Hf2Ti3NbN6 (C2/m) was studied in r²SCAN, where its unit cell volume (Z = 2) equals 250.6 Å³.

monoclinic CaSr<sub>3</sub>BaTe<sub>5</sub> (Cm) was studied in MACE-MPA-0 (machine-learned potential), where its unit cell volume equals 762.3 Å³, its number of formula units Z equals 2 and its volume per atom equals 38.11 Å³.